First-principles data

- InAlP2 (space group I-42d): r2SCAN (remark: signs depend on the cell's orientation) linear electro-optic coefficient r63 -1.75 pm/V, linear electro-optic coefficient r41 -1.64 pm/V
- orthorhombic Ti2ZrPb3O9 (space group #25): r2SCAN (remark: signs depend on the cell's orientation) linear electro-optic coefficient r51 -34.9 pm/V, linear electro-optic coefficient r42 -21.4 pm/V, linear electro-optic coefficient r13 -7.27 pm/V, linear electro-optic coefficient r23 -7.12 pm/V, linear electro-optic coefficient r33 -3.56 pm/V
- orthorhombic SnGa2O4 (space group #40): r2SCAN (remark: signs depend on the cell's orientation) linear electro-optic coefficient r51 7.63 pm/V, linear electro-optic coefficient r42 2.62 pm/V, linear electro-optic coefficient r33 2.30 pm/V, linear electro-optic coefficient r13 2.16 pm/V, linear electro-optic coefficient r23 1.72 pm/V
- orthorhombic WO3 (tungstic oxide) (space group #19): r2SCAN (remark: signs depend on the cell's orientation) linear electro-optic coefficient r63 0.46 pm/V, linear electro-optic coefficient r41 -0.21 pm/V, linear electro-optic coefficient r52 0.05 pm/V
- monoclinic ZrYF7 (space group #4): r2SCAN (remark: signs depend on the cell's orientation) linear electro-optic coefficient r63 -0.03 pm/V, linear electro-optic coefficient r61 0.01 pm/V